Calculated properties

Zn5PtPd2 (I4/mmm) by r²SCAN => energy above hull 42 meV/atom, cohesive energy 3.13 eV/atom, states at Fermi level 0.27 per eV per atom, unenhanced Sommerfeld coefficient 5.04 mJ/(mol K²), density 10.86 g/cm³, formation energy with spin-orbit coupling -0.467 eV/atom
amorphous Si81N19 at 2.513 g/cm³ by r2SCAN+rVV10 (remark: a learned potential made the glass) => vibrational entropy at 300 K 2.09 k_B per atom, zero-point energy 73.4 meV/atom
ZnMgSe2 (P-4m2) by r2SCAN, harmonic => vibrational entropy at 298 K by r2SCAN 137.2 J/(mol K), highest phonon at Γ without the LO shift by r2SCAN 307 cm⁻¹, most imaginary phonon (negative, or 0 if there is none) by r2SCAN 0 cm⁻¹, lowest optical phonon at Γ (negative if imaginary) by r2SCAN 77 cm⁻¹, mean phonon frequency by r2SCAN 172 cm⁻¹, zero-point energy by r2SCAN 32.1 meV per atom
stannite SnHgCu2S4 by r2SCAN, harmonic, at constant volume => harmonic heat capacity at 298 K by r2SCAN 184.0 J/(mol K)